| compound | space group | method | result |
|---|---|---|---|
| Al$_2$Cu | P$\bar{3}$m1, No. 164 | PBEsol | volume of the unit cell (3 atoms) 43.02 Å³ |
| Ge$_6$Nb | Cmcm, No. 63 | r2SCAN | cell volume (28 atoms) 564.8 Å³ |